Computed values

r2SCAN+rVV10 with HSE06 band edges gives the Si(111) [Fd$\bar{3}$m]/MgGeP$_{2}$(110) [I$\bar{4}$2d] heterojunction a valence-band edge of Si above that of MgGeP$_{2}$ of 0.958 eV and a conduction-band edge of Si above that of MgGeP$_{2}$ of -0.0115 eV.

r²SCAN gives HfNb2Al (P21/m) a N(E$_{F}$) with SOC of 0.79 per eV per atom and an atomization energy per atom with SOC of 5.80 eV per atom.

r²SCAN predicts that Zr8Te2S (C2/m) has a mean Zr Bader volume of 20.3 Å³, a mean Te Bader volume of 30.1 Å³ and a mean S Bader volume of 22.0 Å³.

r²SCAN gives orthorhombic HfIrGa$_{2}$ (Cmcm) a V$_{zz}$ at the Hf nucleus of -19.3 ×10²¹ V/m², a V$_{zz}$ at the Ga nucleus of 3.83 ×10²¹ V/m² and a (V$_{xx}$ − V$_{yy}$)/V$_{zz}$ at the Ga site of 0.14.